Zn2InPN4 (space group Pmn21) | r2SCAN+rVV10 | unit cell volume (16 atoms): 182.7 Å³ | volume per atom: 11.42 Å³
La2NiSb2 (space group P63/mmc) | DFT-r2SCAN | volume of the conventional unit cell: 281.6 Å³ | number of atoms in the cell: 10
PdAu2Sn4 (space group R-3m) | DFT-r2SCAN | volume of the unit cell (hexagonal axes): 483.0 Å³ | number of formula units Z: 3 | volume per atom: 23.00 Å³
PdCuZn2 (space group Pmmn) | DFT-r2SCAN | unit-cell volume (Z = 2): 106.2 Å³ | volume per atom: 13.28 Å³
purple plague (AuAl2) (space group Fm-3m) | DFT-r2SCAN | unit cell volume (Z = 4): 217.1 Å³ | volume per atom: 18.09 Å³
Sc2PtPd (space group P4/mmm) | DFT-HSE06 | conventional cell volume (4 atoms): 71.56 Å³
Sr3SbBO3 (space group P63/mmc) | DFT-r2SCAN | unit cell volume: 338.2 Å³ | number of atoms in the cell: 16
CoPd2Sb (space group P-3m1) | DFT-PBE | unit cell volume: 134.5 Å³ | number of atoms in the cell: 8